DFT results

When tetragonal Cr$_{2}$Fe$_{5}$SiB$_{2}$ (space group #127) is calculated with DFT-r2SCAN, the magnetic moment per formula unit is 1.95 μB.
We ran r2SCAN+D4 on monoclinic (S$_{2}$N$_{2}$)(SF$_{2}$)$_{2}$ (space group #12) and found that its magnetic moment is 0.00 μB/formula unit.